Calculated properties

* ZrCdO₃ (R-3, No. 148): r²SCAN+rVV10 unit cell volume (hexagonal axes, Z = 6) 394.5 Å³
* CoFeSc₄Si₂Ge₂ (Cm, No. 8): DFT-PBEsol unit cell volume (20 atoms) 321.1 Å³
* Ga₄AgNi (P4/mmm, No. 123): PET-OMat-S (machine-learned potential) unit cell volume 106.0 Å³, number of formula units Z 1
* Ta₅Ti₂ (I4/mmm, No. 139): DFT-r2SCAN unit cell volume 250.0 Å³, number of formula units Z 2, volume per atom 17.86 Å³
* Ti₄O₇ (P-1, No. 2): MACE-MPA-0 (a learned potential that was trained on PBE), at its own relaxed structure and not DFT's unit cell volume 237.8 Å³, number of atoms in the cell 22, volume per atom 10.81 Å³
* AuAgLa₂ (Pmc2₁, No. 26): DFT-r2SCAN unit cell volume (8 atoms) 224.6 Å³, volume per atom 28.08 Å³
* Sn₃MnSr (Pm-3m, No. 221): DFT-r2SCAN (remark: not the ground state) unit cell volume (5 atoms) 139.0 Å³
* wurtzite ZnSe (P63mc): DFT-PBEsol unit cell volume 89.69 Å³, number of formula units Z 2
* Pt₃Co₄Ni₃ (P3m1, No. 156): vdW-DF2 unit cell volume 138.1 Å³, number of formula units Z 1, volume per atom 13.81 Å³
* Ga₃CuAs₂Te₂ (P-4m2, No. 115): PET-MAD-S 1.6 (machine-learned potential) unit cell volume (8 atoms) 200.7 Å³
* Sn₃Ni₄Pd₄Ge (Cm, No. 8): MACE-MPA-0 (machine-learned potential) unit cell volume 373.0 Å³, number of atoms in the cell 24, volume per atom 15.54 Å³
* 6H-SiC (P63mc): GFN1-xTB (tight binding) unit cell volume (12 atoms) 135.4 Å³
* Li5Nb7S14 (C2/c): DFT-r2SCAN unit cell volume (Z = 4) 1773 Å³
* AlCdCl₄ (P-3, No. 147): HSE06+D3 unit cell volume 321.2 Å³, number of formula units Z 2, volume per atom 26.77 Å³
* AlGa₂Ta (I-4m2, No. 119): PET-OMat-S (machine-learned potential) unit cell volume 127.8 Å³, number of atoms in the cell 8
* In₃LiRh₂Y₃ (P-62m, No. 189): DFT-r2SCAN unit cell volume 191.3 Å³, number of atoms in the cell 9, volume per atom 21.26 Å³
* NbHfCSi (R3m, No. 160): MACE-MPA-0 (machine-learned potential) unit cell volume (hexagonal axes) 179.7 Å³, number of atoms in the cell 12, volume per atom 14.97 Å³
* AlGa₂As₃ (Imm2, No. 44): CHGNet 0.3.0 (machine-learned potential) unit cell volume 284.3 Å³, number of formula units Z 2
* CdNa₂SiSe₄ (I-42m, No. 121): HSE06+D3 unit cell volume 425.8 Å³, number of formula units Z 2
* PtMoTiSi₃ (Amm2, No. 38): PET-OMat-S (machine-learned potential) unit cell volume 176.3 Å³, number of atoms in the cell 12
* InBaSb (Cmc2₁, No. 36): DFT-PBEsol unit cell volume 435.9 Å³, number of formula units Z 4
* NbScSe₄ (P1, No. 1): r²SCAN+rVV10 unit cell volume 1753 Å³, number of atoms in the cell 72
* Ga₂RhSr (Pnma, No. 62): DFT-r2SCAN unit cell volume (16 atoms) 322.1 Å³
* GaSrSi (Pmmm, No. 47): DFT-r2SCAN unit cell volume 143.3 Å³, number of formula units Z 2